Formula & Space group & System & Theory & Result \\
\hline
intermetallic CaFe$_2$In$_9$ & No. 191 & - & r2SCAN meta-GGA & atomic volume 23.5 Å³/atom \\
La$_2$Te$_4$SeS & No. 38 & evaluated at temperature T = 300 K & r²SCAN+rVV10 & ω at 50% κ$_{ph}$ accumulation 67 cm⁻¹; ω at 90% κ$_{ph}$ accumulation 118 cm⁻¹ \\